First-principles data

Formula; Space group; Method; Result
W₇Rh₂Ga; P4/mmm; DFT-r2SCAN; unit cell volume (10 atoms) 153.2 Å³
MgLaPd₂Ge₂; P3̄m1; BLYP; "conventional cell volume 125.1 Å³; number of formula units Z 1; volume per atom 20.86 Å³"
Mg₂Ag₃PdZn₂; Fmmm; DFT-r2SCAN; "unit cell volume 515.6 Å³; number of atoms in the cell 32; volume per atom 16.11 Å³"
NbS₂Br₂; P1̄; r2SCAN+rVV10; "unit-cell volume (Z = 2) 244.6 Å³; volume per atom 24.46 Å³"